Calculated properties

According to r²SCAN, Ba2SrO3 [Fddd, No. 70] has a low-frequency dielectric constant of 37.7.

According to r2SCAN+U, with HSE06's ε∞, FeTi6SbO16 [P2] has a low-frequency dielectric constant of 41.2.